Computed values

Crystal	Space group	Functional	Fraction of electron scattering due to polar phonons in the pure crystal at 900 K [%]	n-type power factor anisotropy at 900 K (AMSET, best-axis peak over worst-axis value at the same doping)	AMSET-calculated best-axis power factor (PF) at 900 K, maximized over electron concentration [μW/(cm K²)]	Electrical conductivity at an electron concentration of 10¹⁹ cm⁻³ and 900 K (AMSET) [S/cm]	AMSET carrier mobility at an n-type doping level of 10¹⁹ cm⁻³ and T = 900 K [cm² V⁻¹ s⁻¹]
MgSnP2	I-42d	AMSET without the carriers' screening of phonons (r²SCAN's bands fitted to HSE06's, with spin-orbit coupling)	92	1.7	43.9	79	49